{"formula": "AlIn4N2Sb3", "sg": "R3m, no. 160", "xc": "DFT-PBEsol", "cell volume (hexagonal axes, Z = 3) [Å³]": 744.0}
{"formula": "MgPd5Al4", "sg": "P4/mmm", "xc": "DFT-HSE06", "unit cell volume [Å³]": 146.0, "number of formula units Z": 1}
{"formula": "ScTe (scandium monotelluride)", "sg": "P6_3/mmc, no. 194", "xc": "DFT-PBEsol", "volume of the unit cell [Å³]": 194.0, "number of atoms in the cell": 8}
{"formula": "LaNiMn2N3", "sg": "Immm", "xc": "DFT-r2SCAN", "unit cell volume (Z = 12) [Å³]": 997.1, "volume per atom [Å³]": 11.87}
{"formula": "CrCu3Te2Se2", "sg": "Cmm2", "xc": "MACE-MPA-0 (machine-learned potential)", "volume of the unit cell (16 atoms) [Å³]": 399.4, "volume per atom [Å³]": 24.96}
{"formula": "NiPtV2Si4", "sg": "Pm, no. 6", "xc": "DFT-PBE", "conventional cell volume (8 atoms) [Å³]": 114.4}
{"formula": "Cr7Ge", "sg": "Pm-3, no. 200", "xc": "TM", "conventional cell volume [Å³]": 92.15, "number of formula units Z": 1}
{"formula": "MoW3S7Te", "sg": "Cm, no. 8", "xc": "r²SCAN+D3(BJ)", "cell volume (24 atoms) [Å³]": 457.3}
{"formula": "Cu3Ag2Ni", "sg": "C2/m, no. 12", "xc": "PET-OMat-S (machine-learned potential)", "unit cell volume [Å³]": 163.5, "number of formula units Z": 2}
{"formula": "GaZnLiAs2", "sg": "P-4m2, no. 115", "xc": "r²SCAN+rVV10", "unit cell volume (Z = 1) [Å³]": 96.15}
{"formula": "antifluorite potassium sulfide", "xc": "DFT-r2SCAN", "volume of the conventional unit cell [Å³]": 406.2, "number of atoms in the cell": 12}
{"formula": "Rh2BaSi9", "sg": "C2/c, no. 15", "xc": "DFT-HSE06", "volume of the unit cell (48 atoms) [Å³]": 822.7}
{"formula": "MgLu2Ge2", "sg": "P4/mbm, no. 127", "xc": "DFT-r2SCAN", "volume of the unit cell [Å³]": 208.6, "number of formula units Z": 2}
{"formula": "WZrN", "sg": "P3m1, no. 156", "xc": "PET-MAD-S 1.6 (machine-learned potential)", "unit cell volume (3 atoms) [Å³]": 41.75, "volume per atom [Å³]": 13.92}
{"formula": "Pb2Sn3S2Se3", "sg": "Imm2, no. 44", "xc": "DFT-HSE06", "conventional cell volume [Å³]": 547.9, "number of atoms in the cell": 20}
{"formula": "ScLuO2Br2", "sg": "P4mm, no. 99", "xc": "MACE-MPA-0+D3(BJ) (machine-learned potential)", "unit cell volume (Z = 1) [Å³]": 110.7, "volume per atom [Å³]": 18.45}
{"formula": "ZnBa2O2Cl2", "sg": "C2/m, no. 12", "xc": "DFT-HSE06", "cell volume V [Å³]": 329.8, "number of atoms in the cell": 14, "volume per atom [Å³]": 23.55}
{"formula": "NbP (niobium phosphide)", "sg": "P-6m2, no. 187", "xc": "SCAN", "volume of the unit cell (2 atoms) [Å³]": 31.77}
{"formula": "rocksalt indium nitride", "sg": "Fm-3m, no. 225", "xc": "GFN1-xTB (tight binding)", "conventional cell volume (8 atoms) [Å³]": 114.8}
{"formula": "TiP", "sg": "P63/mmc", "xc": "DFT-r2SCAN", "unit-cell volume [Å³]": 63.36, "number of formula units Z": 2}
{"formula": "PtV2O6", "sg": "P42/mnm", "xc": "DFT-r2SCAN", "volume of the conventional unit cell [Å³]": 182.9, "number of formula units Z": 2}
{"formula": "Ag2Sc2C", "sg": "R-3m, no. 166", "xc": "r²SCAN+rVV10", "unit cell volume (hexagonal axes) [Å³]": 256.0, "number of atoms in the cell": 15}
{"formula": "VInO3", "sg": "Pnma, no. 62", "xc": "DFT-PBEsol", "conventional cell volume (20 atoms) [Å³]": 213.0, "volume per atom [Å³]": 10.65}
{"formula": "SnPuRbCl6", "sg": "P312, no. 149", "xc": "r²SCAN+U", "volume of the unit cell [Å³]": 322.7, "number of atoms in the cell": 9}
{"formula": "γ-silicon nitride", "xc": "DFT-PBE", "conventional cell volume [Å³]": 472.4, "number of atoms in the cell": 56}
{"formula": "Al2MgB6", "sg": "R-3m, no. 166", "xc": "DFT-r2SCAN", "volume of the unit cell (hexagonal axes) [Å³]": 233.6, "number of atoms in the cell": 27}
{"formula": "NiPtLa2N", "sg": "P4/mmm, no. 123", "xc": "MS-B86bl", "unit-cell volume [Å³]": 97.94, "number of atoms in the cell": 5}
{"formula": "schafarzikite-type CoSb2O4", "xc": "DFT-HSE06", "cell volume V [Å³]": 437.6, "number of atoms in the cell": 28}
{"formula": "Ag5Pt", "sg": "P4/mmm, no. 123", "xc": "PET-MAD-S 1.6 (machine-learned potential)", "unit cell volume [Å³]": 102.1, "number of formula units Z": 1}
{"formula": "Zn3Pt2Sc", "sg": "P6/mmm, no. 191", "xc": "N12", "unit cell volume (Z = 1) [Å³]": 96.05}
{"formula": "SrBF5", "sg": "Pmn2_1, no. 31", "xc": "DFT-PBEsol", "unit cell volume (Z = 2) [Å³]": 165.6}
{"formula": "C6H21GaN3P", "sg": "Cc, no. 9", "xc": "PET-OMAD-S+D3(BJ) (machine-learned potential)", "cell volume (128 atoms) [Å³]": 1098}